Calculated properties

Compound  Space group  Functional  Magnetic moment per atom [μB/atom]
RbN3  Immm  r²SCAN+rVV10  0.00
RaCrSi$_2$O$_6$  P4/mmm  r²SCAN+U  0.00
graţianite (Bi$_2$MnS$_4$)  -  r²SCAN+rVV10  0.00
CsMn$_2$F$_6$  Pnma  r²SCAN+U  1.00
ferric chloride (FeCl$_3$)  Immm  r²SCAN+U+rVV10  0.00
InNbOF4  C2  r²SCAN+rVV10  0.00
CaHSeI  Ima2  r²SCAN+rVV10  0.00
RbBe$_2$PS  Amm2  r²SCAN  0.00
Te$_2$SO$_7$  Pmn2$_1$  r²SCAN+D4  0.00
Li$_4$Be$_3$Si$_2$  P$\bar{6}$m2  r²SCAN  0.00
K$_2$PdAs  Cmcm  r²SCAN+rVV10  0.13
Hg$_4$Zn$_2$N  P$\bar{3}$m1  r²SCAN  0.00